DFT results

Crystal  Space group  Method  E above hull [meV/atom]  Atomization energy per atom [eV per atom]  DOS(EF) [per eV per atom]  Sommerfeld constant without mass enhancement [mJ/(mol K²)]  Volumetric mass density [g/cm3]
VRuRhAl  #216  r2SCAN  58  5.71  0.93  8.72  8.75